DFT results

Within r2SCAN + SOC, Li$_{2}$Nb$_{4}$O$_{11}$ (space group No. 12) is found to have a spin-orbit-induced spin splitting in the valence band of 0.00 meV, a spin-splitting parameter α of the valence band of 0.00 eV Å, a conduction-electron spin splitting of 0.00 meV and a conduction-band spin-splitting coefficient α of 0.00 eV Å.